- Pmmn CuTe(001) on F-43m CdSe(110): r²SCAN+rVV10 shortest film–substrate distance 3.51 Å, interface dipole barrier -0.25 eV
- gamma′-TaCo3, neutral Co vacancy, under cobalt-rich conditions: DFT-r2SCAN ΔE_f without atomic relaxation 1.99 eV, ΔM_tot -1.1 μ_B